First-principles data

## YZrZn10 (Pmmm)
r2SCAN results
mean interband ε″ (800–2500 nm): 30

## YbAg$_2$Se$_2$ (P$\bar{3}$m1)
r2SCAN results
mean interband ε″ (800–2500 nm): 4.7

## Ti3Nb3Ge4 (Amm2)
r2SCAN results
mean interband ε″ (800–2500 nm): 40

## MoCrGaC (P$\bar{6}$m2)
r2SCAN results
mean interband ε″ (800–2500 nm): 35

## Ta$_3$VIr$_4$ (P2/m)
r2SCAN results
mean interband ε″ (800–2500 nm): 31

## TaZnAl (Amm2)
r2SCAN results
mean interband ε″ (800–2500 nm): 36

## YFe (R$\bar{3}$m)
r2SCAN+rVV10 results
mean interband ε″ (800–2500 nm): 23

## La4RuIr (C2/c)
r2SCAN results
mean interband ε″ (800–2500 nm): 34

## Pd8SnGe2 (Immm)
r2SCAN results
mean interband ε″ (800–2500 nm): 40

## Sc4MgAgAl2 (R-3m)
r2SCAN results
mean interband ε″ (800–2500 nm): 30

## SrAuSn$_2$ (Cmcm)
r2SCAN results
mean interband ε″ (800–2500 nm): 21

## CrCo$_5$Ga$_4$ (P4/mmm)
r2SCAN results
mean interband ε″ (800–2500 nm): 31

## Ni2Pt (Cmcm)
r2SCAN results
mean interband ε″ (800–2500 nm): 47

## AgSnTeSe$_4$ (Imma)
r2SCAN+rVV10 results
mean interband ε″ (800–2500 nm): 8.4